crystal, symmetry, case, method, result
trigonal Sc3GaO6, P-3m1, -, GW (G0W0@HSE06), calculated E_gap 4.66 eV
Tb2CuGe4O12, P-1, -, r2SCAN+U, per-atom electron population of the occupied Tb(5d) states 1.1; occupied Tb 5d band center relative to the valence band maximum -2.82 eV; per-atom electron population of the occupied Cu(3d) states 9.2; occupied Cu 3d band center relative to the valence band maximum -3.02 eV; per-atom electron population of the occupied Ge(4s) states 0.5; occupied Ge 4s band center relative to the valence band maximum -7.40 eV
monoclinic GaSeCl, P2_1/m, lattice fixed to that of GaSCl, DD-PBE0, calculated lowest direct band-gap energy E_dir 4.116 eV
tetragonal FeRhGa2, P4/mmm, -, r²SCAN, G 72.0 GPa; modulus of elasticity 188 GPa; Poisson's ratio 0.30; volumetric mass density 9.37 g cm⁻³; incompressibility K 158 GPa; A^U 0.27
ordered Hf0.5Zr0.5O2, P-4m2, -, r²SCAN, formation enthalpy -3.73 eV per atom
strontium sulfide (100)/tantalum borate (110), -, -, r2SCAN+rVV10, work per unit area to separate the interface into two free surfaces 0.43 J/m²; minimum distance across the interface d_min 2.67 Å; interfacial dipole energy -0.32 eV
orthorhombic TiCo4Ga3, Pmmm, -, MACE-MPA-0 (machine-learned potential), average volume per atom 12.2 Å³/atom
orthorhombic La2S2Te, Immm, -, GGA-PBEsol, lowest Γ-point phonon frequency excluding acoustic modes (imaginary reported as negative) 27.49 cm^-1